Simulation summary

TiSbTe4 in P3, trigonal
functional: r2SCAN+rVV10
unit cell volume (48 atoms): 1478 Å³

Tl2Te5 in I4/m
functional: r²SCAN
unit cell volume (Z = 2): 514.0 Å³

SnP2S6 in R3
functional: r²SCAN
unit cell volume (hexagonal axes, Z = 3): 647.5 Å³

C36 TiCo2
functional: SevenNet-l3i5 (machine-learned potential)
unit cell volume: 294.5 Å³
number of formula units Z: 8